Calculated properties

formula	space group	case	theory	result
intermetallic TiRhAl5	P4/mmm	-	HSE06	elastic constant C44 71.23 GPa; Poisson's ratio (Hill average) 0.255; longitudinal speed of sound in a polycrystal 7.223 km/s; transverse speed of sound in a polycrystal 4.140 km/s; elastic Debye temperature 544.3 K
CsSb(PO4)2	P-3	antimony-121 Mössbauer spectra	r2SCAN	isomer shift against InSb (Sb) 9.44 mm/s; quadrupole coupling (Sb) 0.12 mm/s; field gradient Vzz (Sb) -0.28 ×10²¹ V/m²; field gradient's asymmetry (Sb) 0.00